With r2SCAN+U, we obtain for Li2NiO2 (Immm) a B/G ratio of 1.91, a speed of sound (longitudinal) of 7.02 km/s, a shear-wave speed cs of 3.90 km/s, a mean sound velocity vm of 4.34 km/s, a θ_Debye of 616 K and a glass limit of κ_lat of 1.9 W/m-K. Calculations on monoclinic silver hafnium fluoride Ag2HfF7 (#15) with r2SCAN + SOC yield a spin magnetization μ₀M of 0.10 T. Calculations on CaPaBr6 (C2/m) with r2SCAN+rVV10 yield a magnitude of ms(Pa) with SOC of 0.89 μB and a net spin moment with SOC of 0.93 μB per formula unit. Calculations on tetragonal Y2Zn intermetallic (#139) with r2SCAN yield a color coordinate L* of 75, a CIE a* of -1, a b* coordinate in CIELAB colour space of -1 and a CIELAB chroma C* of 1.